Within r2SCAN+rVV10, Ni3In2Te2 (R-3m) is found to have a DOS within ~0.2 eV of EF of 0.508 states/eV per atom.
As on Se's site in AgScSe2 (P-3m1) was studied in r2SCAN with HSE06 band edges, where its charge-state transition level (1-/0) referenced to the VBM equals 0.21 eV and its charge-state transition level (1-/0) under the CBM equals 1.31 eV.
Within DFT-r2SCAN, Li3SbSe3S (Cm) (remark: without LO-TO splitting) is found to have a highest optical phonon frequency at Γ of 378 cm⁻¹.
Within r2SCAN+rVV10 shifted to the HSE06 gap, Ba11Nb6S28 (P1) is found to have a theoretical optical absorption onset relative to Eg of 0.38 eV, a direct absorption edge (α = 10 μm⁻¹) of 2.22 eV, an absorption coefficient at 589 nm from direct transitions of 7.2 per μm and an ideal solar cell efficiency η (thickness L = 0.5 μm, direct absorption) of 24.1 %.